First-principles data

As measured, GaGeKSe4 (monoclinic) has a density of 4.136 g/cm³ (from X-ray cell).
Q: What does DFT-r2SCAN give for GaGeKSe4 in I-4?
A: The density is 3.948 g/cm³, the mean distance to the nearest neighbour is 2.500 Å, the lattice constant a is 6.928 Å, the lattice constant c is 8.715 Å and the mean distance from Se to its 2 nearest neighbours is 2.401 Å.

Task: estimate the DFT-r2SCAN result for RbScTe2 in R-3m.
Answer: density 4.67 g/cm³, energy above competing phases -42 meV/atom and cohesive energy 3.80 eV/atom

Task: estimate the r2SCAN+rVV10 result for CsGe4Nb16Te16 in P4/m.
Answer: density 6.17 g/cm³, energy above competing phases 3 meV/atom, cohesive energy 5.10 eV/atom and states at Fermi level 0.11 per eV per atom

Q: What does DFT-r2SCAN give for Zn3AlSbTe3 in Pmn21?
A: The density is 5.25 g/cm³, the energy above competing phases is 5 meV/atom and the cohesive energy is 2.66 eV/atom.